Compound & Space group & Case & Method & Remark & Result \\
\hline
Ag3 Cu1 Si2 Te6 & P-1 & - & AMSET without the carriers' screening of phonons (r2SCAN's bands fitted to HSE06's, with spin-orbit coupling) & - & μp at room temperature from AMSET 121 cm² V⁻¹ s⁻¹; AMSET power factor S²σ at optimal hole doping at room temperature 4.7 μW/(cm K²); S (AMSET, p = 10¹⁹ cm⁻³, T = 300 K) 210 μV/K; dimensionless figure of merit at room temperature, optimized over hole concentration, for an assumed phonon thermal conductivity 0.13; AMSET hole mobility along the second-best axis at room temperature 102 cm² V⁻¹ s⁻¹; 1/τ_POP (holes, pure crystal, 300 K) 30.7 per ps \\
PbSb2O6-type CaSb2O6 & P-31m & F on O's site, in the growth that favours it most & r2SCAN with HSE06 band edges & further charges may be stable & defect formation energy E^f for a mid-gap Fermi level 0.23 eV \\
In7S10 & R32 & - & r2SCAN+rVV10 and r2SCAN & - & 11 component of the elastic stiffness tensor in Voigt notation 32.9 GPa; 12 component of the elastic stiffness tensor in Voigt notation 10.3 GPa; 13 component of the elastic stiffness tensor in Voigt notation 13.6 GPa; 33 component of the elastic stiffness tensor in Voigt notation 57.2 GPa; 44 component of the elastic stiffness tensor in Voigt notation 14.7 GPa; 14 component of the elastic stiffness tensor in Voigt notation -1.9 GPa \\
Rh2Ni2Mg3In & Fmmm & +3% biaxial strain in the (100) plane & DFT-LDA & - & computed VBM–CBM gap 0.0 eV \\
SrNiRhSb2 & P4/nmm & - & r²SCAN & - & hyperbolic window width 0.00 eV; interband ε2 averaged over 800–2500 nm 28 \\
Ba1 Li2 S3 Se1 Si1 & P1 & - & MACE-MPA-0 (machine-learned potential) & - & formation enthalpy -1.3 eV/atom \\
ZrGe2 (010) deposited on Nd2O3 (0001) & - & - & r2SCAN+rVV10 & - & shortest film–substrate distance 2.05 angstrom; interfacial dipole 0.873 eV \\
Hf1 O12 P3 V1 & R3c & - & r²SCAN & - & density of states effective mass for electrons 11 m0; conduction band effective density of states Nc at room temperature 8.7e+20 cm^-3; CB1–CB2 separation 0.00 eV; hole effective mass mh* 6.0 m0; hole density-of-states effective mass 14 m0; NV (300 K) 1.3e+21 cm^-3 \\